Simulation summary

At the r2SCAN+rVV10 level, hexagonal Sc3O in P6_322 shows a cell volume of 141.9 Å³ and a number of formula units Z of 2.
According to DFT-r2SCAN, rhombohedral Y2Ta2Co15 in R-3m has a unit-cell volume (hexagonal axes, Z = 3) of 755.2 Å³ and a volume per atom of 13.25 Å³.
At the DFT-r2SCAN level, trigonal UFe2C2 in P-3m1 shows a unit cell volume of 59.35 Å³, a number of atoms in the cell of 5 and a volume per atom of 11.87 Å³.
At the DFT-PBEsol level, rhombohedral In3Ga2As2Sb3 in R3m shows a unit-cell volume (hexagonal axes, 30 atoms) of 895.0 Å³.
According to revTPSS, AlB2-type HfB2 has a cell volume (3 atoms) of 29.28 Å³ and a volume per atom of 9.760 Å³.
At the optPBE-vdW level, tetragonal KCu4As3 in P4/mmm shows a volume of the conventional unit cell of 156.5 Å³, a number of formula units Z of 1 and a volume per atom of 19.56 Å³.
According to PBE0, tetragonal CsAg5Te3 in P4_2/mnm has a cell volume V of 1026 Å³ and a number of formula units Z of 4.
At the vdW-DF-cx level, cubic PbO in Fm-3m shows a unit-cell volume (Z = 4) of 142.6 Å³.
At the DFT-r2SCAN level, monoclinic Sc2HfN in C2/m shows a conventional cell volume (Z = 36) of 2504 Å³.
According to PET-OMat-S (machine-learned potential), tetragonal ZrMnGe2 in P4/nmm has a unit cell volume of 134.2 Å³, a number of formula units Z of 2 and a volume per atom of 16.78 Å³.
At the DFT-r2SCAN level, orthorhombic Ag2Au8Al3 in Cmmm shows a cell volume (26 atoms) of 484.9 Å³ and a volume per atom of 18.65 Å³.
At the SevenNet-l3i5 (machine-learned potential) level, InGa2AlO6 in R3 shows a unit cell volume (hexagonal axes) of 314.2 Å³ and a number of atoms in the cell of 30.
According to DFT-PBEsol, rhombohedral Rb4HgP2 in R-3m has a cell volume (hexagonal axes, Z = 3) of 816.9 Å³.
At the DFT-r2SCAN level, hexagonal ScHgIn in P6_3/mmc shows a unit-cell volume of 131.9 Å³, a number of atoms in the cell of 6 and a volume per atom of 21.99 Å³.
At the DFT-PBE level, InGaAsSb in Pmm2 shows a unit cell volume of 119.4 Å³ and a number of formula units Z of 1.
At the r2SCAN+rVV10 level, triclinic C14H12N2O3S in P-1 shows a volume of the unit cell of 604.8 Å³ and a number of atoms in the cell of 64.
At the DFT-r2SCAN level, orthorhombic ScYPt2 in Amm2 shows a cell volume V (8 atoms) of 163.5 Å³.
At the DFT-r2SCAN level, orthorhombic AlIn2As3 in Cmc2_1 shows a unit cell volume of 633.6 Å³, a number of formula units Z of 4 and a volume per atom of 26.40 Å³.
At the DFT-r2SCAN level, BaRhCu2 in R3m shows a unit cell volume (hexagonal axes) of 261.4 Å³ and a number of atoms in the cell of 12.
According to DFT-r2SCAN, rhombohedral ZrTi4Se8 in R-3m has a volume of the conventional unit cell (hexagonal axes, 39 atoms) of 853.3 Å³.
According to DFT-r2SCAN, rhombohedral Si2GeSn in R3m has a volume of the conventional unit cell (hexagonal axes, 12 atoms) of 291.2 Å³ and a volume per atom of 24.27 Å³.
At the AM05 level, K5H4F in R-3m shows a unit cell volume (hexagonal axes) of 659.7 Å³ and a number of atoms in the cell of 30.
According to PBE+D3(BJ), trigonal InAl5P6 in P31m has a unit cell volume (Z = 1) of 252.0 Å³.
At the DFT-PBEsol level, polarite (BiPd) shows a unit cell volume of 668.0 Å³ and a number of atoms in the cell of 32.
According to rSCAN, NiAs-type AlAs in P6_3/mmc has a volume of the unit cell (4 atoms) of 72.26 Å³.
At the PET-OMAD-S (machine-learned potential) level, trigonal GeSi5 in P-3m1 shows a unit-cell volume of 244.9 Å³ and a number of atoms in the cell of 12.
According to DFT-r2SCAN, tetragonal CuNi4O5 in I4/m has a unit cell volume of 182.0 Å³, a number of formula units Z of 2 and a volume per atom of 9.100 Å³.
According to r2SCAN+rVV10, orthorhombic Sr5Al2F16 in Ccce has a unit cell volume (Z = 4) of 1292 Å³.
According to rVV10, C7Br5N in Pc has a conventional cell volume (Z = 2) of 522.6 Å³ and a volume per atom of 20.10 Å³.
According to DFT-PBEsol, tetragonal Li5ZrNAs2 in P4/mmm has a conventional cell volume (Z = 1) of 134.2 Å³.
According to r2SCAN+SOC, MgZnLa2Sn2 in Immm has a unit-cell volume of 331.6 Å³ and a number of formula units Z of 2.
At the rSCAN level, orthorhombic GePb3C3Sn in Pmm2 shows a cell volume (8 atoms) of 167.1 Å³.